crystal  space group  system  method  surface electron affinity [eV]
BaLa2NiO5 (barium lanthanum nickel oxide)  Immm, orthorhombic  (1 0 0) surface plane, BaLa2NiO5-terminated, with BaLa2NiO5 beneath, from the bulk band edges  HSE06  0.80
Tl2ZrF6 (thallium zirconium fluoride)  P-3m1, trigonal  (10-10) surface plane, 21.0 Å thick layer  PBEsol  2.26
C6H12CaMnO12  C2/c, monoclinic  (1 0 -1) surface plane, terminated by H (out of 3 H), with 2 H (out of 3 H) and C beneath, from the bulk band edges  HSE06  1.57
Cs3Zr7BCl20  R-3c, rhombohedral  (10-11) surface plane, terminated by Cl (out of ZrCl3), with 2 Cl (out of ZrCl4), ZrCl (out of ZrCl3), Cl, Zr, Cl, 2 Cl and Zr beneath, from the bulk band edges  r2SCAN+rVV10  3.68
Ca2BiF (calcium bismuth fluoride)  P21/c, monoclinic  (0 0 1) surface plane, 10.3 Å thick layer  vdW-DF3-opt1  2.81
Ti2Pt2GaSb  I-42d  (112) surface, ending in Ti over Ti and 2 Pt, from the bulk band edges  r2SCAN  2.94
LiEu4(CN2)3I3  P63/mmc, hexagonal  (11-21) surface plane, N-terminated, with C (out of LiC3) and N beneath, from the bulk band edges  HSE06  2.21
Ca4MgTe5 (calcium magnesium telluride)  R-3m, rhombohedral  (0001) surface plane, terminated by a half-occupied layer of Mg, with Te beneath, from the bulk band edges  r2SCAN+rVV10  2.85
Rb4B9S9  P-1, triclinic  (1 -1 0) surface plane, S-terminated, with Rb beneath, from the bulk band edges  HSE06  1.54
RbYS2 (rubidium yttrium sulfide)  R-3m, rhombohedral  (10-14) surface plane, S-terminated, with RbY beneath, from the bulk band edges  r2SCAN+rVV10  2.28
In2S3 (indium sulfide)  Fddd, orthorhombic  (0 1 0) surface plane, 5.4 Å thick layer  HISS  3.69
CaSi(PO4)2  C2/m, monoclinic  (0 0 1) surface plane, terminated by a half-occupied layer of Ca, with O beneath, from the bulk band edges  r2SCAN  -1.31